* diyttrium tritelluride (Y2Te3) in Immm, (103) surface plane: r2SCAN+rVV10 surface energy 0.54 J/m2